Computed values

Calculations on Ra3Sc2S6 (space group I4/mmm, no. 139) with r2SCAN+rVV10 yield an energy separation between the two highest valence bands of 0.07 eV.

With r2SCAN, we obtain for Ba2AgO2Cl2 (space group I4/mmm, no. 139) a L* (CIELAB colour) of 43, a CIE a* of -9, a b* coordinate in CIELAB colour space of 19 and a metric chroma C*ab of 21.

With r2SCAN+rVV10, we obtain for Ba5In2Bi5 (space group C2/m, no. 12) a B0 of 30 GPa.

Calculations on Cs3AlO3 (space group P21/c, no. 14) with r2SCAN yield an electron effective mass along the b axis of 0.46 m_0, an electron effective mass me* at 6° to [101] of 0.50 m_0 and a [10−1]-direction electron mass of 0.57 m_0.